| Compound | Space group | Method | Result |
|---|---|---|---|
| Zn<sub>2</sub>Si<sub>2</sub>As<sub>3</sub>P | C2 | r2SCAN+D4 | volume of the unit cell 328.8 Å³; number of formula units Z 2 |
| ScAl<sub>5</sub>B<sub>2</sub>N<sub>8</sub> | P3m1 | DFT-HSE06 | volume of the unit cell 156.1 Å³; number of atoms in the cell 16 |
| Na<sub>2</sub>BaTc<sub>2</sub>O<sub>3</sub>(PO<sub>4</sub>)<sub>2</sub> | R32 | DFT-HSE06 | volume of the unit cell (hexagonal axes) 682.6 Å³; number of atoms in the cell 54; volume per atom 12.64 Å³ |
| Na<sub>3</sub>PaS<sub>4</sub> | Cmmm | DFT-r2SCAN | volume of the unit cell 366.4 Å³; number of atoms in the cell 16; volume per atom 22.90 Å³ |
| SnO(SO<sub>4</sub>) | C2/c | DFT-r2SCAN | volume of the unit cell (Z = 12) 1058 Å³; volume per atom 12.60 Å³ |
| CuScSnS<sub>3</sub> | Pnma | DFT-r2SCAN | volume of the unit cell 502.3 Å³; number of formula units Z 4 |
| InGa<sub>2</sub>As<sub>2</sub>Sb | Cm | r2SCAN+D4 | volume of the unit cell (12 atoms) 314.7 Å³ |
| full-Heusler Co<sub>2</sub>MnGe | - | MS2 | volume of the unit cell 182.2 Å³; number of formula units Z 4; volume per atom 11.39 Å³ |
| Pb<sub>2</sub>BiTaO<sub>6</sub> | Fm-3m | DFT-PBE | volume of the unit cell 633.9 Å³; number of atoms in the cell 40 |
| RhNiCu3Al5 | P4mm | MACE-MPA-0 (machine-learned potential) | volume of the unit cell 129.3 Å³; number of formula units Z 1 |
| ScPtNS | P4/mmm | PET-OMat-S (machine-learned potential) | volume of the unit cell 57.86 Å³; number of atoms in the cell 4; volume per atom 14.46 Å³ |
| tetragonal BaO<sub>2</sub> | I4/mmm | MACE-MPA-0 (machine-learned potential) | volume of the unit cell 104.4 Å³; number of atoms in the cell 6 |
| Rb2GeAs2 | Ibam | DFT-r2SCAN | volume of the unit cell 675.7 Å³; number of formula units Z 4 |
| In2GaPSb2 | P3m1 | DFT (LDA) | volume of the unit cell 344.7 Å³; number of atoms in the cell 12; volume per atom 28.73 Å³ |
| Sr2TiIrO6 | I4/m | DFT-PBE | volume of the unit cell (Z = 2) 247.0 Å³ |
| Zr<sub>2</sub>Co<sub>2</sub>Cu | C2/c | PET-OMat-S (machine-learned potential) | volume of the unit cell (Z = 4) 309.2 Å³ |